Sr(N3)2 (strontium azide) in Fddd
functional: r2SCAN+rVV10
total spin moment per formula unit: 0.00 μB

FeZn6Ga6 in C2/m
functional: DFT (LDA)
net moment per formula unit: 0.30 μB

TiTe3 in P4/mmm
functional: r2SCAN+SOC
remark: another spin order may be lower
net magnetic moment: 1.97 μB per formula unit

Ag2Cu2CrTe4 in C2/m
functional: DFT-HSE06
remark: another spin order may be lower
M_tot: 2.73 μB per formula unit

Ti4Pd3Au in Pm
functional: AM05
remark: another spin order may be lower
total magnetic moment: 0.95 μB per formula unit

RbK2GdV2O8 in P-3m1
functional: DFT-r2SCAN
total spin moment per formula unit: 7.0 μB

Zr2CrMn2Fe in C2/m
functional: r2SCAN+rVV10
remark: doubtful; another spin order may be lower
net magnetic moment: 3.94 μB per formula unit

CaCoC in P42/mmc
functional: DFT-r2SCAN
magnetic moment: 0.00 μB per formula unit

CaCrO3 in Pnma
functional: vdW-DF-C09
remark: not the ground state
net magnetic moment: 2.00 μB/formula unit

CaCo5 in P6/mmm
functional: DFT-PBEsol
total spin moment: 7.74 μB per formula unit

SiTeS in I212121
functional: r2SCAN+rVV10
magnetic moment: 0.00 μB per formula unit

LaYPd6 in P63/mmc
functional: DFT-r2SCAN
M_tot: 0.00 μB per formula unit